First-principles data

r2SCAN meta-GGA gives NbWMn4 in F-43m, no. 216 a volume of the unit cell of 337.4 Å³, a number of atoms in the cell of 24 and a volume per atom of 14.06 Å³.

PET-OMat-S (machine-learned potential) gives hexagonal delafossite ScCuO2 a unit cell volume (Z = 2) of 104.5 Å³.

MACE-MPA-0 (machine-learned potential) predicts that RbAgRuCl6 in P312, no. 149 has a volume of the conventional unit cell of 289.1 Å³ and a number of atoms in the cell of 9.

r2SCAN+rVV10 gives CaEu2Po3 in P-3m1, no. 164 a unit cell volume of 217.4 Å³ and a number of formula units Z of 1.